DFT-r2SCAN predicts that MgCdTi2O6 in R3 has a magnetic moment of 0.00 μB/formula unit.

DFT-PBE gives Na₄LiAlO₄ in C2/c a net moment of 0.00 μB/formula unit.

DFT-r2SCAN gives MnAu3Zn in P21/m a total magnetic moment of 0.00 μB/formula unit.

r2SCAN+rVV10 predicts that PbSO3 in P21/m has a net moment of 0.00 μB/formula unit.

HSE06+D3 predicts that HfSCl in Pmmn has a net magnetic moment per formula unit of 0.00 μB.

DFT-PBE gives VNF in Cmmm (remark: not the ground state) a net magnetic moment per formula unit of 1.00 μB.

DFT-r2SCAN predicts that Ti₅Ge₃ in P6₃/mcm has a total spin moment of 0.00 μB/formula unit.

AM05 predicts that Cd₃MnTe₄ in R3m (remark: another spin order may be lower) has a net moment of 5.00 μB/formula unit.